Crystal	Space group	Method	Result
Al4ZnGa	P4/mmm	DFT-r2SCAN	cell volume V 95.00 Å³; number of formula units Z 1; volume per atom 15.83 Å³
chalcopyrite cadmium silicon diarsenide	No. 122	AM05	unit cell volume (Z = 4) 381.8 Å³
orthorhombic Au2 Ca1 Sr1 Zn1	No. 44	PET-MAD-S 1.6 (machine-learned potential)	conventional cell volume (10 atoms) 245.4 Å³
hexagonal titanium	No. 191	DFT-r2SCAN	unit-cell volume (3 atoms) 50.92 Å³
trigonal At6 Ti1 V1	No. 162	r²SCAN+rVV10	cell volume (8 atoms) 305.3 Å³
rhombohedral Cd1 F6 Pt1	No. 148	DFT-r2SCAN	cell volume (hexagonal axes, Z = 3) 331.2 Å³; volume per atom 13.80 Å³
cubic strontium titanium trioxide	No. 221	rigid-ion Morse (force field)	cell volume 60.36 Å³; number of atoms in the cell 5
monoclinic Bi1 Cu2 I5	No. 8	r²SCAN+rVV10	conventional cell volume 552.2 Å³; number of atoms in the cell 16; volume per atom 34.51 Å³